With LDA, we obtain for C₄H₈N₁₀O₈ (P1̄) (remark: doubtful) a conduction-band effective mass of 4.52 m_e.
Calculations on K₂Cd₃Ge₂S₈ (C2) with r2SCAN+rVV10 yield a calculated min. direct gap of 2.49 eV.
With B3LYP, we obtain for Ti₂InC MAX phase (remark: the same as without the splitting, since it is a metal in B3LYP) a highest zone-center phonon frequency with LO-TO splitting of 615 cm⁻¹.
With r2SCAN+rVV10, we obtain for InB₃N₄ (Cm) a conduction-band effective mass of 0.39 m_e.
Calculations on ordered MgIn₀.₅Al₀.₅ (R3̄m) with r²SCAN yield a R(450 nm) of 85 %, a R(550 nm) of 84 %, a R(633 nm) of 77 % and a R(650 nm) of 74 %.
With r²SCAN, we obtain for Gd₂Co₃Zn₁₄ (R3̄m) an average QTAIM charge of Gd of 1.50 e, an average QTAIM charge of Co of -0.30 e and an average QTAIM charge of Zn of -0.15 e.
Calculations on La₂Ni₅Ir₅ (Pmmm) with r²SCAN yield a CIE 1976 lightness of 85, an a* coordinate in CIELAB color space of 0.00, a CIELAB b* of 2 and a CIELAB chroma C* of 2.
Calculations on HgGaBr (P3m1) with r2SCAN+rVV10 yield a real dielectric function ε_1(633 nm) of 16 and an imaginary part of the dielectric function at 633 nm of 4.4.
With HSE06, we obtain for AlInWO₆ (P312) (-2% biaxial strain in the (10-10) plane) a calculated E_g^dir of 4.041 eV.
Calculations on ZrPt7 (I4/mmm) with r²SCAN yield a shear modulus μ of 74.4 GPa, an elastic modulus of 203 GPa, a Poisson ratio of 0.36, a theoretical density of 19.1 g/cm3, a hydrostatic bulk modulus of 248 GPa and a universal elastic anisotropy index of 0.86.
With r2SCAN+rVV10, we obtain for AsPoBr (P3m1) a N(E_F) with SOC of 0.00 per eV per atom.
Calculations on N on O's site in KSnO(PO4) (Pna21) (site 4a at 0.01 0.49 0.42) with r2SCAN with HSE06 band edges yield an E(+1/+2) - E_VBM of 1.07 eV, an E_CBM - E(+1/+2) of 4.11 eV, an E(0/+1) - E_VBM of 1.40 eV, a donor ionization energy (0/+1) of 3.79 eV, an acceptor ionization energy (−1/0) of 2.64 eV and an E_CBM - E(−1/0) of 2.55 eV.
Calculations on TlSO3Cl (R-3m) with r²SCAN yield an electron DOS effective mass of 3.3 m_e, an electron effective density of states (Nc) at 300 K of 1.5e+20 cm⁻³, an energy separation to the next conduction band of 0.53 eV, a hole effective mass of 7.7 m_e, a hole density-of-states effective mass of 27 m_e and a hole effective density of states (Nv) at 300 K of 3.4e+21 cm⁻³.
Calculations on Y3Pd2Al7 (R-3m) (+2% uniaxial strain along [0001]) with r²SCAN yield a D(E) averaged from about 0.4 eV below to about 0.4 eV above E_F of 0.439 states/eV per atom, a strain energy of 3.884 meV per atom and a uniaxial stress (tension positive) of 3.371 GPa.
Calculations on Sc3BiP2 (P63/mmc) with HSE06 yield a calculated band gap with SOC of 0.00 eV.
Calculations on AgAsF6 (Fm-3m) with r²SCAN yield an energy above the hull (EAH) of 25 meV per atom, a cohesive energy of 3.43 eV per atom and a theoretical density of 3.40 g/cm3.